Y₃RbO₅ [Pnma] by r2SCAN → cell volume 617.4 Å³, number of formula units Z 4
Co₂FeMn [Fm-3m] by r2SCAN → cell volume (16 atoms) 184.0 Å³
RuCoAl2 [P4/mmm] by PBEsol → cell volume (4 atoms) 49.45 Å³, volume per atom 12.36 Å³
PtRh₂Sc₃ [P4/mmm] by SOGGA11 → cell volume (Z = 1) 104.9 Å³
NiNa₂F₄ [Cmmm] by r2SCAN+rVV10 → cell volume (Z = 2) 183.3 Å³
ordered ZnS₀.₂₅Se₀.₇₅ [I-42m] by r2SCAN+rVV10+SOC → cell volume (16 atoms) 345.8 Å³
HgCdO₂ [P4/mmm] by SevenNet-l3i5 (machine-learned potential) → cell volume 57.44 Å³, number of formula units Z 1, volume per atom 14.36 Å³
Sr2CP2ClBr [Cm] by PBEsol → cell volume (Z = 2) 380.3 Å³
B19 PtNb by PET-OMat-S (machine-learned potential) → cell volume (4 atoms) 66.31 Å³
NiTa₇ [Pm-3] by SevenNet-0 (machine-learned potential) → cell volume 141.4 Å³, number of atoms in the cell 8
Sc8SnGe3N2 [Amm2] by PET-MAD-S 1.6 (machine-learned potential) → cell volume (28 atoms) 524.2 Å³, volume per atom 18.72 Å³
Sn2PbSi5 [P-42m] by r2SCAN+SOC → cell volume 205.6 Å³, number of formula units Z 1, volume per atom 25.70 Å³
Au₄La₃Ge₂ [C2/m] by r2SCAN → cell volume 433.4 Å³, number of formula units Z 2, volume per atom 24.08 Å³
SnMg₂GeO₆ [C2/m] by r2SCAN → cell volume 199.8 Å³, number of formula units Z 2
Sn₂Zr₆O [Fm-3m] by r2SCAN → cell volume 723.6 Å³, number of formula units Z 4
Cd₂Ba₃Li₂S₆ [P-3m1] by r2SCAN+rVV10 → cell volume (Z = 1) 338.5 Å³, volume per atom 26.04 Å³
Bi2IrO6 [R-3] by r2SCAN → cell volume (hexagonal axes) 355.9 Å³, number of formula units Z 3
Sn₆CaSr [R-3m] by r2SCAN → cell volume (hexagonal axes) 1377 Å³, number of formula units Z 6
TaNb2V3N6 [Amm2] by PBEsol → cell volume 226.6 Å³, number of atoms in the cell 24
Al₂LiAgSe₄ [I-4] by r2SCAN → cell volume (16 atoms) 382.5 Å³
AgNbO₃ (silver metaniobate) [Pbcm] by LDA → cell volume (Z = 8) 464.0 Å³, volume per atom 11.60 Å³
Au2Ag3In [P-6m2] by r2SCAN → cell volume 110.0 Å³, number of formula units Z 1
PtRh [I4₁/amd] by WC → cell volume 115.6 Å³, number of formula units Z 4
Zr3CN2 [P63/mmc] by r2SCAN → cell volume (12 atoms) 148.7 Å³